DFT results

Formula  Symmetry  Functional  Remark  Result
PH4Br  P4/nmm  r2SCAN+rVV10  -  unit cell volume (12 atoms) 152.6 Å³; volume per atom 12.72 Å³
hexagonal Tb<sub>3</sub>GeCoSe<sub>7</sub>  P6<sub>3</sub>, No. 173  DFT (PBE)  -  unit cell volume (Z = 2) 564.7 Å³; volume per atom 23.53 Å³
CaBiTe3  C2/m  hybrid DFT (HSE06)  doubtful: it relaxed to a cell whose proportions differ from the given one's by over 8%  unit cell volume 822.4 Å³; number of formula units Z 4
U2Pt2Sn  P42/mnm  DFT (r2SCAN)  -  unit cell volume (20 atoms) 451.2 Å³; volume per atom 22.56 Å³
cubic ScZrCoZn  F-43m, No. 216  DFT (PBE)  -  unit cell volume 275.4 Å³; number of atoms in the cell 16
monoclinic Cd<sub>6</sub>SeS<sub>3</sub>Te<sub>2</sub>  C2, No. 5  PET-OMAD-S+D3(BJ) (machine-learned potential)  -  unit cell volume 655.7 Å³; number of atoms in the cell 24; volume per atom 27.32 Å³
Zr5GaSn3  P63/mcm  DFT (LDA)  -  unit cell volume 365.4 Å³; number of atoms in the cell 18
rhombohedral CsSbTe<sub>2</sub>  R-3m, No. 166  PET-OMAD-S+D3(BJ) (machine-learned potential)  -  unit cell volume (hexagonal axes, Z = 3) 433.4 Å³
Cl<sub>2</sub>I<sub>2</sub>Th  I4<sub>1</sub>22, No. 98  DFT (PBE)  -  unit cell volume 1849 Å³; number of formula units Z 8
monoclinic Mn<sub>2</sub>Mo  C2/m, No. 12  DFT (PBEsol)  -  unit cell volume (12 atoms) 148.2 Å³
monoclinic Li<sub>4</sub>NbCu<sub>3</sub>O<sub>8</sub>  C2/m, No. 12  revPBE  doubtful  unit cell volume 328.7 Å³; number of atoms in the cell 32
cubic perovskite LaScO<sub>3</sub>  Pm-3m, No. 221  DFT (LDA)  -  unit cell volume (5 atoms) 63.75 Å³
NaC2N3  C2  DFT (r2SCAN)  -  unit cell volume (36 atoms) 413.6 Å³
CaAl2Si2-type BaCd<sub>2</sub>As<sub>2</sub>  -  DFT (PBE)  -  unit cell volume 142.0 Å³; number of atoms in the cell 5; volume per atom 28.41 Å³
tetragonal RbGaCuN<sub>2</sub>  P-4m2, No. 115  PET-MAD-S 1.6 (machine-learned potential)  -  unit cell volume (5 atoms) 87.41 Å³
hexagonal ScMo<sub>13</sub>P<sub>9</sub>  P-6m2, No. 187  DFT (r2SCAN)  -  unit cell volume (Z = 1) 332.8 Å³